compound & space group & theory & result \\
\hline
trigonal Hf$_3$V$_3$Al$_6$C$_{10}$ & P$\bar{3}$m1, trigonal & DFT-PBEsol & conventional cell volume (Z = 1) 239.4 Å³ \\
tetragonal TiTaNbC$_3$ & P4mm, tetragonal & SOGGA & conventional cell volume (12 atoms) 127.2 Å³ \\
tetragonal LaYGa$_2$O$_6$ & P4/mmm, tetragonal & RPBE & conventional cell volume 119.5 Å³; number of atoms in the cell 10 \\
hexagonal Y$_3$Pd$_2$AgIn$_3$ & P$\bar{6}$2m, hexagonal & DFT (r2SCAN) & conventional cell volume 199.4 Å³; number of atoms in the cell 9; volume per atom 22.16 Å³ \\
tetragonal Ca$_2$Ni$_4$SbAs$_3$ & P$\bar{4}$m2, tetragonal & DFT (r2SCAN) & conventional cell volume 170.5 Å³; number of formula units Z 1; volume per atom 17.05 Å³ \\
SrLaBiZrO6 & R3 & DFT (r2SCAN) & conventional cell volume (hexagonal axes) 478.7 Å³; number of formula units Z 3; volume per atom 15.96 Å³ \\
CrB-type vanadium monoboride & - & DFT (r2SCAN) & conventional cell volume (Z = 4) 71.76 Å³; volume per atom 8.970 Å³ \\
Nb2SSe3 & P3m1 & GFN1-xTB (tight binding) & conventional cell volume 103.4 Å³; number of formula units Z 1; volume per atom 17.23 Å³ \\